Calculated properties

Compound; Space group; Case; Theory; Remark; Calculated band-gap energy [eV]
Tl₂MnTi₂S₆; C2/m; -; HSE06 hybrid DFT; -; 1.14
Y3Hf5Si5; P4/mbm; -; r2SCAN meta-GGA; -; 0.00
Hf₃Zr₃TaN₈; R3̄m; -; r2SCAN meta-GGA; -; 0.00
Na2MoO2Se2; C2/c; on the lattice of Na2MoO2S2; HISS; doubtful: it relaxed to a cell whose proportions differ from the given one's by over 8%; 2.24